DFT results

Q: What does r2SCAN+rVV10 give for BaLaPdSe₃ [Cmcm, #63]?
A: The enthalpy of formation is -1.78 eV atom⁻¹.

Q: What does MACE-MPA-0 (machine-learned potential) give for W₂Ru [P3̄m1, #164]?
A: The enthalpy of formation is 0.18 eV atom⁻¹.

Q: What does DFT (r2SCAN) give for d-type potassium copper trifluoride?
A: The energy above the convex hull is 0.0 meV atom⁻¹, the atomization energy per atom is 3.87 eV atom⁻¹ and the crystal density is 4.00 g/cc.

Task: estimate the r2SCAN+rVV10 result for Cr(110) on PbF2(111) (fluorite structure) (remark: this method failed a lab check: a work of adhesion's change between two substrates).
Answer: work of interfacial separation per unit area 1.26 J m⁻², min(W_sep, 2γ_metal) 1.26 J m⁻² and contact angle 127 °

Q: What does DFT (r2SCAN) give for potassium hydride (KH) [Fm3̄m, #225]?
A: The optical permittivity ε_opt is 2.57, the lattice contribution to the permittivity ε_latt is 4.54, the index of refraction is 1.60, the birefringence Δn is 0.000, the sub-bandgap reflectance is 0.054 and the optical polarizability is 3.72 Å³ per formula unit.
Experiment gives it a refractive index of 1.453 (at 589 nm, 298 K).

Q: What does DFT (r2SCAN) give for Rh₄Si₃P [Pm, #6]?
A: The imaginary part of the interband dielectric function at 0.5 eV is 7.1, the imaginary part of the interband dielectric function at 0.75 eV is 6.5, the imaginary part of the interband dielectric function at 1 eV is 6.3, the imaginary part of the interband dielectric function at 1.25 eV is 5.4, the imaginary part of the interband dielectric function at 1.5 eV is 6.8 and the imaginary part of the interband dielectric function at 2 eV is 15.

Task: estimate the r2SCAN+U+rVV10 result for GeVI₄ [C2/m, #12].
Answer: magnetization M 0.50 μB per atom

Q: What does DFT (r2SCAN) give for Sc₅Rh₄In [P4/mmm, #123]?
A: The reflectance at 450 nm is 36 %, the reflectance at 550 nm is 44 %, the reflectance at 633 nm is 52 % and the reflectance at 650 nm is 53 %.